DFT-r2SCAN run on Ti4NbIr5 (P4/mmm) finished: abs. cross section per particle volume (small sphere in water, 400–700 nm) = 8.1 μm²/μm³, abs. cross section per particle volume (small sphere in water, 700–1350 nm) = 4.7 μm²/μm³
DFT-r2SCAN run on Fe4Rh5Cu (P4/mmm) finished: abs. cross section per particle volume (small sphere in water, 400–700 nm) = 9.6 μm²/μm³, abs. cross section per particle volume (small sphere in water, 700–1350 nm) = 3.7 μm²/μm³
DFT-r2SCAN run on Ho6Zn23 (Fm-3m) finished: abs. cross section per particle volume (small sphere in water, 400–700 nm) = 12 μm²/μm³, abs. cross section per particle volume (small sphere in water, 700–1350 nm) = 3.6 μm²/μm³
DFT-r2SCAN run on La3Ru8P8 (P4/mmm) finished: abs. cross section per particle volume (small sphere in water, 400–700 nm) = 17 μm²/μm³, abs. cross section per particle volume (small sphere in water, 700–1350 nm) = 6.8 μm²/μm³
DFT-r2SCAN run on MgIn2Ga6 (P6/mmm) finished: abs. cross section per particle volume (small sphere in water, 400–700 nm) = 3.6 μm²/μm³, abs. cross section per particle volume (small sphere in water, 700–1350 nm) = 0.68 μm²/μm³
DFT-r2SCAN run on Mg3Pd2PtIn3 (P-62m) finished: abs. cross section per particle volume (small sphere in water, 400–700 nm) = 20 μm²/μm³, abs. cross section per particle volume (small sphere in water, 700–1350 nm) = 3.6 μm²/μm³
DFT-r2SCAN run on Mg3Rh2Pt (Cmmm) finished: abs. cross section per particle volume (small sphere in water, 400–700 nm) = 23 μm²/μm³, abs. cross section per particle volume (small sphere in water, 700–1350 nm) = 5.6 μm²/μm³
DFT-r2SCAN run on Ta6RhIr (Pm-3) finished: abs. cross section per particle volume (small sphere in water, 400–700 nm) = 8.8 μm²/μm³, abs. cross section per particle volume (small sphere in water, 700–1350 nm) = 3.2 μm²/μm³
DFT-r2SCAN run on CaNi4Zn (F-43m) finished: abs. cross section per particle volume (small sphere in water, 400–700 nm) = 22 μm²/μm³, abs. cross section per particle volume (small sphere in water, 700–1350 nm) = 3.8 μm²/μm³
DFT-r2SCAN run on NdCuGe2 (Cmcm) finished: abs. cross section per particle volume (small sphere in water, 400–700 nm) = 15 μm²/μm³, abs. cross section per particle volume (small sphere in water, 700–1350 nm) = 4.2 μm²/μm³
DFT-r2SCAN run on Ti2PtAl (F-43m) finished: abs. cross section per particle volume (small sphere in water, 400–700 nm) = 8.4 μm²/μm³, abs. cross section per particle volume (small sphere in water, 700–1350 nm) = 2.6 μm²/μm³
DFT-r2SCAN run on La2Rh3Si5 (Ibam) finished: abs. cross section per particle volume (small sphere in water, 400–700 nm) = 15 μm²/μm³, abs. cross section per particle volume (small sphere in water, 700–1350 nm) = 7.2 μm²/μm³
DFT-r2SCAN run on La2Ir3Si5 (Ibam) finished: abs. cross section per particle volume (small sphere in water, 400–700 nm) = 13 μm²/μm³, abs. cross section per particle volume (small sphere in water, 700–1350 nm) = 7.0 μm²/μm³
DFT-r2SCAN run on Sc6PdSb2 (P-62m) finished: abs. cross section per particle volume (small sphere in water, 400–700 nm) = 17 μm²/μm³, abs. cross section per particle volume (small sphere in water, 700–1350 nm) = 6.8 μm²/μm³
DFT-r2SCAN run on GdTcRhSi2 (I-4m2) finished: abs. cross section per particle volume (small sphere in water, 400–700 nm) = 17 μm²/μm³, abs. cross section per particle volume (small sphere in water, 700–1350 nm) = 6.4 μm²/μm³
DFT-r2SCAN run on Zr6TaIr5 (Cmmm) finished: abs. cross section per particle volume (small sphere in water, 400–700 nm) = 14 μm²/μm³, abs. cross section per particle volume (small sphere in water, 700–1350 nm) = 3.8 μm²/μm³